- BiAl(BO3)2 (P-31c): DFT (r2SCAN) conventional cell volume (Z = 2) 204.4 Å³, volume per atom 10.22 Å³
- K2PbSeS (P21/m): r2SCAN+rVV10 unit cell volume 354.1 Å³, number of atoms in the cell 10, volume per atom 35.41 Å³